Computed values

cation-initiated GaInAsSb on Ge7Sn under +1% strain / VASP (PBE) (remark: positive if it keeps its carrier in the second material) / valence band offset (VBO) 0.286 eV / conduction band edge discontinuity at the interface -0.0776 eV